Calculated properties

Ag$_3$Mg$_4$Rh (space group P4/mmm, No. 123)
functional: r²SCAN+rVV10
net magnetic moment per formula unit: 0.00 μB

Fe3Al2Ge (space group P63/mmc)
functional: r2SCAN
net magnetic moment per formula unit: 0.00 μB

Al$_3$FeSi$_2$Y$_3$ (space group P$\bar{6}$2m, No. 189)
functional: r2SCAN
net magnetic moment per formula unit: 0.00 μB

B$_4$CaIr$_4$ (space group P4$_2$/n, No. 86)
functional: PBEsol
net magnetic moment per formula unit: 0.00 μB

N$_3$TaZr (space group C2/m, No. 12)
functional: r2SCAN
net magnetic moment per formula unit: 0.00 μB

VTaO4 (space group Cmmm)
functional: HSE03
remark: other calculations of this phase find no net moment
net magnetic moment per formula unit: 2.00 μB

Ba$_2$La$_2$MgO$_{12}$Ti$_3$ (space group P1, No. 1)
functional: r2SCAN
net magnetic moment per formula unit: 0.00 μB

Bi$_2$S$_4$Sn (space group R$\bar{3}$m, No. 166)
functional: rev-vdW-DF2
net magnetic moment per formula unit: 0.00 μB